rutile RuO2 by DFT (LDA) → volume of the conventional unit cell (Z = 2) 60.64 Å³, volume per atom 10.11 Å³
NbC (P63mc) by PET-OMat-S (machine-learned potential) → unit-cell volume 157.9 Å³, number of formula units Z 6
W3Si5Ge (C2) by hybrid DFT (HSE06) → volume of the conventional unit cell 244.0 Å³, number of atoms in the cell 18, volume per atom 13.55 Å³
Ge4STeSe2 (Pm) by rVV10 → unit cell volume 205.4 Å³, number of formula units Z 1
Ta4Al3Ru (Im-3m) by DFT (r2SCAN) → cell volume 259.4 Å³, number of atoms in the cell 16
ZrAs2 (Pnnm) by DFT (r2SCAN) → volume of the unit cell (24 atoms) 474.2 Å³
BePdCl6 (P1) by DFT (r2SCAN) → volume of the conventional unit cell 400.2 Å³, number of formula units Z 2
MgMnNi4Au2N2 (I4/mmm) by PET-OMat-S (machine-learned potential) (remark: not the ground state) → cell volume (20 atoms) 239.3 Å³, volume per atom 11.97 Å³
Mn14FeGa (Amm2) by DFT (r2SCAN) (remark: doubtful) → cell volume V 447.1 Å³, number of formula units Z 2
Al8Si (I4/mmm) by DFT (r2SCAN) → volume of the conventional unit cell 281.5 Å³, number of formula units Z 2
FeRu (Pm-3m) by PET-OMat-S (machine-learned potential) (remark: not the ground state) → unit cell volume (Z = 1) 25.92 Å³
UNiSi2 (Cmcm) by DFT (r2SCAN) → cell volume 262.4 Å³, number of formula units Z 4, volume per atom 16.40 Å³
Pb2MnO4 (P-421c) by optB88-vdW → cell volume V (56 atoms) 860.7 Å³
GaAl3N3As (Pm) by PET-OMAD-S (machine-learned potential) → cell volume (Z = 1) 104.9 Å³
YRh2Si2 (I4/mmm) by DFT (r2SCAN) → unit-cell volume (10 atoms) 162.5 Å³
La5ZnTe4 (I4/m) by r2SCAN+rVV10 → cell volume V 662.8 Å³, number of formula units Z 2
Nb5Al2C3 (R-3m) by DFT (r2SCAN) → volume of the conventional unit cell (hexagonal axes) 416.4 Å³, number of formula units Z 3
Ag (Im-3m) by DFT-PBEsol → unit cell volume (2 atoms) 33.52 Å³
Hf4TiC2N3 (Immm) by SevenNet-l3i5 (machine-learned potential) → unit cell volume (Z = 2) 233.2 Å³, volume per atom 11.66 Å³
PbGe5Te6 (Cm) by r2SCAN+rVV10 → unit-cell volume (24 atoms) 687.8 Å³
A15 Nb3Pt by DFT (r2SCAN) → unit cell volume 138.3 Å³, number of formula units Z 2
BaCu2Ge (C2/m) by DFT (r2SCAN) → volume of the unit cell (Z = 2) 176.2 Å³, volume per atom 22.03 Å³
ThZnGe (P63/mmc) by DFT (r2SCAN) → volume of the unit cell 129.7 Å³, number of formula units Z 2, volume per atom 21.61 Å³
Li2AuAs (Cmcm) by HSEsol → cell volume V (16 atoms) 275.0 Å³, volume per atom 17.19 Å³